Computed values

Q: What does r2SCAN+rVV10 give for SnAuAgBaSe4 (space group No. 5) (for T = 300 K)?
A: The lattice component of thermal conductivity (κl) is 0.66 W/m-K, the isotopically pure lattice thermal conductivity is 0.66 W/m-K, the lattice thermal conductivity κL for 100 nm grains is 0.52 W/m-K, the lattice thermal diffusivity is 0.47 mm²/s, the volumetric heat capacity at constant volume is 1.41 MJ/(m³ K) and the heat-capacity-weighted anharmonic phonon linewidth as a percentage of frequency is 4.7.

Task: estimate the r2SCAN+rVV10 result for Al2Se3 (space group Imm2) (at 300 K).
Answer: lattice component of thermal conductivity (κl) 10 W/m-K, isotopically pure lattice thermal conductivity 11 W/m-K, lattice thermal conductivity κL for 100 nm grains 6.3 W/m-K, lattice thermal diffusivity 6.8 mm²/s, volumetric heat capacity at constant volume 1.50 MJ/(m³ K) and heat-capacity-weighted anharmonic phonon linewidth as a percentage of frequency 0.84

Task: estimate the r2SCAN result for Al3CuAs2Se2 (space group No. 115) (for T = 300 K).
Answer: lattice component of thermal conductivity (κl) 10 W/m-K, isotopically pure lattice thermal conductivity 10 W/m-K, lattice thermal conductivity κL for 100 nm grains 5.0 W/m-K, lattice thermal diffusivity 6.0 mm²/s, volumetric heat capacity at constant volume 1.68 MJ/(m³ K) and heat-capacity-weighted anharmonic phonon linewidth as a percentage of frequency 1.1

Q: What does r2SCAN give for Li5GaO4 (pentalithium gallate) (space group No. 61) (for T = 600 K)?
A: The lattice component of thermal conductivity (κl) is 3.2 W/m-K, the isotopically pure lattice thermal conductivity is 3.2 W/m-K, the lattice thermal conductivity κL for 100 nm grains is 2.7 W/m-K, the lattice thermal diffusivity is 0.81 mm²/s, the volumetric heat capacity at constant volume is 4.01 MJ/(m³ K) and the heat-capacity-weighted anharmonic phonon linewidth as a percentage of frequency is 5.7.

Task: estimate the r2SCAN+rVV10 result for CuInTeS (space group I212121) (at 300 K).
Answer: a-axis lattice thermal conductivity 6.0 W/m-K, κL,b 5.7 W/m-K and lattice thermal conductivity κl in the c direction 4.5 W/m-K

Task: estimate the r2SCAN+U result for CaNi(CO3)2 (space group R-3) (at 300 K).
Answer: a-axis lattice thermal conductivity 7.3 W/m-K, κL,b 7.3 W/m-K and lattice thermal conductivity κl in the c direction 6.0 W/m-K

Q: What does r2SCAN give for ZrHfBa2N4 (space group No. 99) (for T = 300 K)?
A: The lattice component of thermal conductivity (κl) is 5.2 W/m-K, the isotopically pure lattice thermal conductivity is 5.3 W/m-K, the lattice thermal conductivity κL for 100 nm grains is 4.0 W/m-K, the lattice thermal diffusivity is 2.8 mm²/s, the volumetric heat capacity at constant volume is 1.89 MJ/(m³ K) and the heat-capacity-weighted anharmonic phonon linewidth as a percentage of frequency is 1.8.

Q: What does r2SCAN+rVV10 give for Sr3GaP3 (space group Cmce) (at 600 K)?
A: The a-axis lattice thermal conductivity is 1.3 W/m-K, the κL,b is 1.3 W/m-K and the lattice thermal conductivity κl in the c direction is 1.5 W/m-K.

Task: estimate the r2SCAN result for Sn3O4 (tritin tetraoxide) (space group No. 55) (for T = 300 K).
Answer: lattice component of thermal conductivity (κl) 6.3 W/m-K, isotopically pure lattice thermal conductivity 6.4 W/m-K, lattice thermal conductivity κL for 100 nm grains 4.4 W/m-K, lattice thermal diffusivity 3.1 mm²/s, volumetric heat capacity at constant volume 2.06 MJ/(m³ K) and heat-capacity-weighted anharmonic phonon linewidth as a percentage of frequency 2.2

Task: estimate the r2SCAN+U result for La2Ni2O5 (space group C2/c) (at 300 K).
Answer: a-axis lattice thermal conductivity 3.4 W/m-K, κL,b 2.4 W/m-K and lattice thermal conductivity κl in the c direction 3.0 W/m-K

Q: What does r2SCAN+rVV10 give for AlScBa2S5 (space group No. 36) (for T = 600 K)?
A: The lattice component of thermal conductivity (κl) is 1.4 W/m-K, the isotopically pure lattice thermal conductivity is 1.4 W/m-K, the lattice thermal conductivity κL for 100 nm grains is 1.1 W/m-K, the lattice thermal diffusivity is 0.85 mm²/s, the volumetric heat capacity at constant volume is 1.63 MJ/(m³ K) and the heat-capacity-weighted anharmonic phonon linewidth as a percentage of frequency is 3.6.

Task: estimate the r2SCAN result for 27R-carborundum (space group No. 160) (for T = 300 K).
Answer: a-axis lattice thermal conductivity 400 W/m-K, κL,b 400 W/m-K and lattice thermal conductivity κl in the c direction 300 W/m-K
Measurements on SiC (4H, P63mc) find a thermal conductivity of 345 W/(m K) (single crystal, along c, 300 K, semi-insulating). Measurements on SiC (6H, P63mc) find a thermal conductivity of 4.9 W/(cm K) (in the basal plane, 298 K).